DFT results

crystal, space group, functional, cell volume [Å³], number of atoms in the cell, volume per atom [Å³]
MgTi3V2Si2O16, "P21/c, No. 14", DFT (r2SCAN), 553.0, 48, 11.52